{"formula": "TiPt₄Al₃", "sg": "No. 139", "xc": "PBEsol", "lowest ω_opt(Γ) (< 0 if imaginary) [1/cm]": 16.93}
{"formula": "ScAlSi₂O₇", "sg": "No. 5", "xc": "PBEsol", "lowest ω_opt(Γ) (< 0 if imaginary) [1/cm]": 119.3, "direction-averaged optical dielectric constant": 3.421, "static refractive index n(0) averaged over directions": 1.850}
{"formula": "CaBeZnTe₃", "sg": "No. 156", "xc": "PET-MAD-S 1.6 (machine-learned potential)", "lowest ω_opt(Γ) (< 0 if imaginary) [1/cm]": 15.95}
{"formula": "LaYInZn", "sg": "No. 216", "xc": "PET-OMat-S (machine-learned potential)", "lowest ω_opt(Γ) (< 0 if imaginary) [1/cm]": 88.39}